At the DFT (r2SCAN) level, full-Heusler ScNi2Sn shows a superconducting energy gap of 0.13 meV, a spread in the pairing gap Δ of 69 %, a λ_L of 61 nm, a SC coherence length (ξ) of 440 nm, a γ (with electron-phonon mass enhancement) of 7.6 mJ/(K² mol of formula units) and an electronic density of states N(E_F) for both spin directions of 0.54 per eV per atom.
At the DFT (r2SCAN) level, ZrRhIn5 (P4/mmm, tetragonal) shows a superconducting energy gap of 0.059 meV, a λ_L of 48 nm, a SC coherence length (ξ) of 1900 nm, a γ (with electron-phonon mass enhancement) of 8.1 mJ/(K² mol of formula units), an electronic density of states N(E_F) for both spin directions of 0.34 per eV per atom and an ω_p of 4.9 eV.
At the DFT (r2SCAN) level, Y3HfN4 (Cmmm, orthorhombic) shows a superconducting energy gap of 0.015 meV, a λ_L of 46 nm, a SC coherence length (ξ) of 9400 nm, a γ (with electron-phonon mass enhancement) of 3.6 mJ/(K² mol of formula units), an electronic density of states N(E_F) for both spin directions of 0.15 per eV per atom and an ω_p of 4.9 eV.
At the DFT (r2SCAN) level, Ta2Co (I4/mcm, tetragonal) shows a superconducting energy gap of 0.24 meV, a spread in the pairing gap Δ of 43 %, a λ_L of 67 nm, a SC coherence length (ξ) of 190 nm, a γ (with electron-phonon mass enhancement) of 8.1 mJ/(K² mol of formula units) and an electronic density of states N(E_F) for both spin directions of 0.74 per eV per atom.